monoclinic TlCr4VS8 [Cm, #8] by r2SCAN → effective mass of holes in the b direction 1.7 m0, hole effective mass along a direction 24° from [101] 22 m0
monoclinic CoGeS [P2_1/c, #14], conduction electrons by r2SCAN + SOC (remark: The undoped crystal's own electrons and holes change the coefficient by 10 μV/K or more up to 10¹⁹ per cm³ at 300 K, up to 10²⁰ at 600 K and up to 10²¹ at 900 K, and the second set's often at heavier doping and lower temperature too. Those values, of which some even have their sign reversed, hang on the gap, and on giving electrons and holes the same relaxation time. r2SCAN usually makes a gap too narrow. HSE06 gives these bands a gap of 0.39 eV) → S at carrier concentration 1e+18 cm⁻³ and T = 900 K 99 μV/K, S at carrier concentration 1e+19 cm⁻³ and T = 900 K 93 μV/K, S at carrier concentration 1e+20 cm⁻³ and T = 900 K 23 μV/K, S at carrier concentration 1e+21 cm⁻³ and T = 900 K -192 μV/K